Calculated properties

Al5La3S12 (Ia-3d), absolute temperature 600 K / r²SCAN / median phonon MFP for thermal transport 46 nm / v_median of heat-carrying phonons 3.0 km s⁻¹ / median τ of heat-carrying phonons 13 ps
TaO2I (Cmcm), at 300 K / r2SCAN+rVV10 / median phonon MFP for thermal transport 39 nm / v_median of heat-carrying phonons 3.0 km s⁻¹ / median τ of heat-carrying phonons 9.7 ps
MgCs2H4 (I4/mmm), absolute temperature 300 K / r²SCAN / median phonon MFP for thermal transport 51 nm / v_median of heat-carrying phonons 1.8 km s⁻¹ / median τ of heat-carrying phonons 26 ps
Cu2HgSiTe2S2 (C2), at 300 K / r²SCAN / median phonon MFP for thermal transport 53 nm / v_median of heat-carrying phonons 1.7 km s⁻¹ / median τ of heat-carrying phonons 25 ps
Lu3Se4O12F (P63), absolute temperature 600 K / r²SCAN / median phonon MFP for thermal transport 10 nm / v_median of heat-carrying phonons 1.8 km s⁻¹ / median τ of heat-carrying phonons 3.5 ps
NaFe2HP2O8 (P-1), absolute temperature 300 K / r2SCAN+U / median phonon MFP for thermal transport 11 nm / v_median of heat-carrying phonons 2.4 km s⁻¹ / median τ of heat-carrying phonons 4.5 ps
perovskite KMgF3 (Pm-3m), at 300 K / r²SCAN / median phonon MFP for thermal transport 5.7 nm / v_median of heat-carrying phonons 3.2 km s⁻¹ / median τ of heat-carrying phonons 2.2 ps
IrPtCaO6 (P-31c), absolute temperature 600 K / r²SCAN / median phonon MFP for thermal transport 16 nm / v_median of heat-carrying phonons 2.4 km s⁻¹ / median τ of heat-carrying phonons 6.5 ps
V2Ca2BaO8 (R-3), absolute temperature 600 K / r²SCAN / median phonon MFP for thermal transport 1.9 nm / v_median of heat-carrying phonons 2.4 km s⁻¹ / median τ of heat-carrying phonons 0.95 ps
Zn2Ge3O8 (C2/m), at 300 K / r²SCAN / median phonon MFP for thermal transport 68 nm / v_median of heat-carrying phonons 4.1 km s⁻¹ / median τ of heat-carrying phonons 15 ps
CoMgO2 (P21/m), absolute temperature 600 K / r2SCAN+U / median phonon MFP for thermal transport 23 nm / v_median of heat-carrying phonons 4.2 km s⁻¹ / median τ of heat-carrying phonons 5.1 ps
VK2As2 (Ibam), absolute temperature 300 K / r2SCAN+rVV10 / median phonon MFP for thermal transport 14 nm / v_median of heat-carrying phonons 2.1 km s⁻¹ / median τ of heat-carrying phonons 5.8 ps
Ni2CaO4 (P2/c), absolute temperature 600 K / r2SCAN+U / median phonon MFP for thermal transport 15 nm / v_median of heat-carrying phonons 4.1 km s⁻¹ / median τ of heat-carrying phonons 3.6 ps
CsAuO (I4/mmm), at 300 K / r2SCAN+rVV10 / median phonon MFP for thermal transport 17 nm / v_median of heat-carrying phonons 1.2 km s⁻¹ / median τ of heat-carrying phonons 13 ps
titanium(IV) oxide-II (Pbcn), absolute temperature 300 K / r²SCAN / median phonon MFP for thermal transport 21 nm / v_median of heat-carrying phonons 4.1 km s⁻¹ / median τ of heat-carrying phonons 4.1 ps
hexaboron monoxide (Cmcm), absolute temperature 600 K / r²SCAN / median phonon MFP for thermal transport 130 nm / v_median of heat-carrying phonons 8.1 km s⁻¹ / median τ of heat-carrying phonons 14 ps